Task: estimate the PET-OMat-S (machine-learned potential) result for orthorhombic LaCrGe$_2$ (Cmcm).
Answer: volume of the unit cell (Z = 4) 347.2 Å³

Task: estimate the r²SCAN+rVV10 result for Cs2UO4 (Pnma).
Answer: volume of the unit cell (Z = 4) 607.3 Å³

Task: estimate the r2SCAN meta-GGA result for indium(III) antimonide.
Answer: volume of the unit cell (8 atoms) 282.1 Å³

Task: estimate the DFT (PBEsol) result for orthorhombic NiPt (Amm2).
Answer: volume of the unit cell (12 atoms) 155.4 Å³

Q: What does r2SCAN meta-GGA give for Mo6IrAl (P4/mmm)?
A: The volume of the unit cell is 122.0 Å³, the number of formula units Z is 1 and the volume per atom is 15.25 Å³.

Task: estimate the r2SCAN meta-GGA result for TlYbO2 (R-3m).
Answer: volume of the unit cell (hexagonal axes) 192.7 Å³ and number of formula units Z 3

Task: estimate the HSE06 hybrid DFT result for NdOCl (P4/nmm).
Answer: volume of the unit cell 111.7 Å³ and number of formula units Z 2

Q: What does r2SCAN meta-GGA give for tetragonal SrRh$_2$GeSi (P4/nmm)?
A: The volume of the unit cell (10 atoms) is 180.6 Å³ and the volume per atom is 18.06 Å³.

Task: estimate the HSE12s result for tetragonal CaYFe$_2$O$_5$ (P4/mmm).
Answer: volume of the unit cell 108.1 Å³ and number of formula units Z 1

Q: What does r2SCAN meta-GGA give for hexagonal YbHg$_3$ (P6$_3$/mmc)?
A: The volume of the unit cell (8 atoms) is 191.5 Å³.

Task: estimate the r2SCAN meta-GGA result for Ta3VO8 (I-42m).
Answer: volume of the unit cell (24 atoms) 250.2 Å³ and volume per atom 10.43 Å³

Task: estimate the r2SCAN meta-GGA result for rhombohedral Cs$_3$(PF$_6$)$_2$I (R$\bar{3}$c).
Answer: volume of the unit cell (hexagonal axes, 108 atoms) 2353 Å³